Simulation summary

r2SCAN+rVV10 predicts that NaLi(HSO4)2 (P1) has a cell volume (14 atoms) of 159.7 Å³ and a volume per atom of 11.41 Å³.